Simulation summary

1. Ag2Cu2In2TiZr [No. 115]: HSE03+SOC unit cell volume 139.0 Å³, number of formula units Z 1, volume per atom 17.37 Å³
2. HfO8Zr3 [No. 21]: r²SCAN unit cell volume 341.8 Å³, number of atoms in the cell 24
3. Ag2MnCrSe4 [R3m]: r2SCAN+rVV10 unit cell volume (hexagonal axes, 24 atoms) 506.9 Å³
4. body-centered cubic W: r²SCAN unit cell volume 31.81 Å³, number of atoms in the cell 2
5. AgO8P2Rh [No. 12]: MACE-MPA-0 (machine-learned potential) unit cell volume (Z = 2) 311.8 Å³, volume per atom 12.99 Å³
6. CrN2V2W [No. 99]: PBEsol unit cell volume (Z = 1) 61.02 Å³
7. BaSrZn [No. 216]: r²SCAN unit cell volume (Z = 4) 511.7 Å³, volume per atom 42.64 Å³
8. Ga2Mg3Rh [No. 71]: HSE06 (remark: doubtful: it relaxed to a cell whose proportions differ from the given one's by over 8%) unit cell volume (Z = 2) 216.3 Å³
9. Cd2Si3GeO10 [P-1]: r²SCAN unit cell volume 166.3 Å³, number of atoms in the cell 16
10. Sc5GaN6 [P2/m]: PBEsol unit cell volume (Z = 1) 130.6 Å³, volume per atom 10.89 Å³
11. In4Al2As3Sb3 [P3m1]: HISS unit cell volume (Z = 1) 351.2 Å³
12. Ge5O3Zr [No. 157]: PBEsol unit cell volume (Z = 1) 133.0 Å³
13. AlNi2Ta [No. 123]: HSE06 unit cell volume 51.31 Å³, number of atoms in the cell 4
14. B12Hf3Hg3NSc5 [No. 156]: r²SCAN unit cell volume (Z = 1) 289.4 Å³, volume per atom 12.06 Å³
15. PPtSc5 [No. 156]: r²SCAN unit cell volume (7 atoms) 161.8 Å³
16. vacancy-ordered double perovskite Br6Cs2Sn: PET-MAD-S 1.6 (machine-learned potential) unit cell volume 1310 Å³, number of atoms in the cell 36, volume per atom 36.40 Å³
17. F6HgMo2 [No. 225]: r2SCAN+U unit cell volume (Z = 4) 585.0 Å³
18. ThCoSi [Cmcm]: PBE unit cell volume 229.8 Å³, number of atoms in the cell 12
19. GeMg2PtSr [No. 107]: r²SCAN unit cell volume 224.7 Å³, number of atoms in the cell 10
20. GaRb3Sb2 [No. 72]: r2SCAN+rVV10 unit cell volume 971.3 Å³, number of formula units Z 4, volume per atom 40.47 Å³
21. Al3Ir3NbTa2 [No. 38]: PBEsol unit cell volume 276.7 Å³, number of formula units Z 2
22. HfTiS6 [Pm]: r2SCAN+D3(BJ) unit cell volume 155.5 Å³, number of atoms in the cell 8
23. GeMnSn [No. 107]: WC unit cell volume 103.0 Å³, number of atoms in the cell 6
24. cubic Ba2BiTaO6 [Fm-3m]: PBE unit cell volume (Z = 4) 653.6 Å³, volume per atom 16.34 Å³